formula	symmetry	case	theory	atomic volume [A^3/atom]
RbLiCdO2	C2/m	+3% biaxial strain in the (001) plane	r²SCAN	17